* Al$_{4}$AsSbBi$_{2}$ (P2/m, #10): r²SCAN+SOC (remark: doubtful: it includes the strain energy of another functional's geometry) heat of formation 0.1 eV atom⁻¹
* Cu$_{4}$Te$_{3}$S (Pmm2, #25): r²SCAN+rVV10 heat of formation -0.1 eV atom⁻¹
* TcMoBa$_{3}$O$_{7}$ (Cmcm, #63): r2SCAN meta-GGA heat of formation -2.6 eV atom⁻¹
* SrMgP2O7 (P21/c): r2SCAN meta-GGA heat of formation -2.9 eV atom⁻¹
* delafossite InCuO$_{2}$: r2SCAN meta-GGA heat of formation -1.3 eV atom⁻¹
* KHI$_{2}$ (I4/mcm, #140): SevenNet-0 (machine-learned potential) heat of formation -0.8 eV atom⁻¹
* Pt$_{2}$Fe$_{5}$Mn (I4/mmm, #139): LAK (remark: doubtful: it includes the strain energy of another functional's geometry) heat of formation -0.2 eV atom⁻¹
* NbCuK$_{2}$S$_{4}$ (Fddd, #70): DFT (PBEsol) heat of formation -1.1 eV atom⁻¹
* AuSr$_{2}$Ba (R$\bar{3}$m, #166): r2SCAN meta-GGA heat of formation -0.4 eV atom⁻¹
* Cd$_{2}$MgAs$_{2}$ (P$\bar{3}$m1, #164): r2SCAN meta-GGA heat of formation -0.3 eV atom⁻¹
* SnCu$_{2}$Au$_{2}$Sb (R3m, #160): PET-OMAD-S (machine-learned potential) heat of formation 0.1 eV atom⁻¹
* PVO$_{4}$ (I4$_{1}$/amd, #141): r2SCAN meta-GGA heat of formation -2.4 eV atom⁻¹
* MoFeSr$_{2}$O$_{6}$ (C2/m, #12): r²SCAN+U heat of formation -2.6 eV atom⁻¹
* Cs2RbRhO2 (Pnnm): r²SCAN+rVV10 heat of formation -1.0 eV atom⁻¹
* HfScB$_{4}$ (P6/mmm, #191): r2SCAN meta-GGA heat of formation -1.0 eV atom⁻¹
* Ni$_{4}$Nb$_{5}$As$_{4}$ (I4/m, #87): r2SCAN meta-GGA heat of formation -0.6 eV atom⁻¹